Simulation summary

1. Ir2In3 (P-3m1): PET-OMat-S (machine-learned potential) cell volume 99.67 Å³, number of atoms in the cell 5
2. InPS4 (No. 23): r2SCAN+D3(BJ) cell volume (Z = 2) 304.4 Å³
3. CsPrTe2 (P63/mmc): DFT-PBE cell volume (Z = 2) 343.2 Å³
4. In3P2Sb (No. 8): DFT-r2SCAN cell volume (24 atoms) 687.2 Å³